Simulation summary

CaFe4Sb12 in Im-3
functional: r²SCAN+D3
unit cell volume: 761.9 Å³
number of atoms in the cell: 34